{"compound": "Mn3Te8V", "system": "two-dimensional structure", "method": "r²SCAN", "lattice constant a [Å]": 7.621, "height between the outermost atoms [Å]": 3.181}
{"compound": "orthorhombic Al3As2P", "space_group": "Imm2", "system": "4 GPa", "method": "MN12-SX", "theoretical band gap [eV]": 2.15}